Simulation summary

[r2SCAN] (111)-oriented Ca1 O2 surface in C2/c, #15, O termination above Ca, O and O, from the bulk band edges: VBM depth below vacuum = 4.7 eV
[r2SCAN] Fe10 Sc1 Y1 in Pmmm, #47: formation energy = 0.0 eV per atom
[r2SCAN+rVV10] non-crystalline Si38.4Al4.3O5.7N51.6 (remark: a learned potential made the glass): average Born dynamical charge of aluminum = 2.86 e, average Born dynamical charge of nitrogen = -2.43 e, average Born dynamical charge of oxygen = -2.09 e, average Born dynamical charge of silicon = 3.26 e
[optPBE-vdW] As1 Cu1 La1 in P6_3/mmc, #194, on the lattice of LaAgAs: softest optical mode frequency at q = 0 (negative if unstable) = 67.35 cm^-1
[r2SCAN] Fe6 Ge4 Hf1 Si2 in P6/mmm, #191: distance between the nearest iron and silicon atoms = 2.43 Å, distance between the nearest iron and germanium atoms = 2.51 Å, Ge–Ge nearest-neighbor distance = 2.57 Å, distance between the nearest hafnium and germanium atoms = 2.72 Å
[AM05] Ca1 Cd1 K2 Sb2 in P-4m2, #115: formation energy = -0.6 eV per atom
[r2SCAN] Bi3Tc on amorphous Al2O3 (remark: a learned potential made the glass): Φ_m of the separated electrode = 4.043 eV, work per unit area to separate the interface without relaxation = 0.143 J/m2
[r2SCAN] Cr1 Ti2 in I4/mmm, #139: ⟨V_Bader⟩(Ti) = 14.5 Å³, ⟨V_Bader⟩(Cr) = 20.3 Å³
[HSE06] Mg6 Mn1 O8 in Fm-3m, #225: volume = 10 Å³ per atom
[r2SCAN] Bi2 Ge2 Pd1 Pt7 in I4/mmm, #139: bare conduction-electron plasma energy E_p = 5.04 eV, lowest principal unscreened plasma frequency = 2.13 eV, localized surface plasmon resonance quality factor −ε_1/ε_2 at 633 nm = 0.62, absorptance averaged over the solar spectrum in the opaque limit = 30 %, luminous transmittance T_lum for a 10 nm thin film = 22 %, spectral extent of optical hyperbolicity = 0.00 eV
[r2SCAN] Mg1 Pb2 Te6 Zn3 in Pmm2, #25: formation energy = -0.5 eV per atom
[r2SCAN] Ag2 Al1 Ca2 in C2/m, #12: average Bader charge of Ca = 1.36 e, average Bader charge of Ag = -1.62 e, average Bader charge of Al = 0.52 e